Task: estimate the RPBE result for CuNiSe2 in P-1 (remark: on (010)).
Answer: double layer's capacitance in RPBE 12.4 μF/cm² and potential of zero charge in RPBE 0.59 V